Calculated properties

| Formula | Space group | Method | Result |
|---|---|---|---|
| TiGe2N4 | #74 | DFT (r2SCAN) | volume of the conventional unit cell 287.0 Å³; number of atoms in the cell 28; volume per atom 10.25 Å³ |
| WAl4 | #87 | mBEEF | volume of the conventional unit cell 149.3 Å³; number of formula units Z 2; volume per atom 14.93 Å³ |
| Mg2Zn3Cd3O8 | #6 | DFT (PBEsol) | volume of the conventional unit cell 213.4 Å³; number of formula units Z 1; volume per atom 13.34 Å³ |
| Zr5Ge4 | Cmce | DFT (r2SCAN) | volume of the conventional unit cell (36 atoms) 710.6 Å³; volume per atom 19.74 Å³ |
| Hf3N4 | Pnma | DFT (r2SCAN) | volume of the conventional unit cell (28 atoms) 327.3 Å³; volume per atom 11.69 Å³ |
| Mg2PAs3 | #36 | DFT (PBEsol) | volume of the conventional unit cell 580.5 Å³; number of formula units Z 4; volume per atom 24.19 Å³ |
| pyrochlore neodymium zirconate | - | DFT-LDA | volume of the conventional unit cell (Z = 8) 1177 Å³ |
| lead cyanamide | #12 | DFT (r2SCAN) | volume of the conventional unit cell (Z = 8) 543.0 Å³ |
| YSc4N5 | #12 | DFT (PBE) | volume of the conventional unit cell (Z = 2) 243.9 Å³ |
| VMoPd8 | P4/m | DFT (r2SCAN) | volume of the conventional unit cell 146.2 Å³; number of atoms in the cell 10 |
| Ba2Se5S | #5 | DFT (r2SCAN) | volume of the conventional unit cell 515.0 Å³; number of formula units Z 2 |
| Ba2Ga2AlSi | #115 | DFT (PBEsol) | volume of the conventional unit cell (6 atoms) 159.9 Å³ |
| MgSc4PdCu2 | #166 | DFT (r2SCAN) | volume of the conventional unit cell (hexagonal axes) 445.5 Å³; number of formula units Z 3 |
| MgGa2SiN4 | #121 | DFT (r2SCAN) | volume of the conventional unit cell 175.4 Å³; number of formula units Z 2 |
| zinc metasilicate | #38 | SevenNet-0+D3(BJ) (machine-learned potential) | volume of the conventional unit cell (Z = 2) 130.5 Å³ |
| ZnHg3Te4 | #215 | DFT (r2SCAN) | volume of the conventional unit cell 269.5 Å³; number of formula units Z 1; volume per atom 33.68 Å³ |